First-principles data

1. CrTaSi in P-62m: DFT (r2SCAN) magnetization M 0.00 μB per atom
2. MnOF in Imma: r²SCAN+U Mn-projected mean phonon frequency 281 cm^-1, O-projected mean phonon frequency 450 cm^-1, F-projected mean phonon frequency 287 cm^-1
3. CdHg₃F₈ in Pm-3m: r²SCAN shifted to the HSE06 gap absorption threshold for vertical transitions at α = 10 μm⁻¹ 4.87 eV, direct absorption coefficient at 589 nm 0.00 per μm, maximum theoretical PV efficiency for a 0.5-micrometer-thick absorber (direct absorption only) 0.5 %
4. ZnAu₂SiS₄ in Pc: DFT-LDA (remark: doubtful: it includes the strain energy of another functional's geometry) ΔH_f -0.40 eV/atom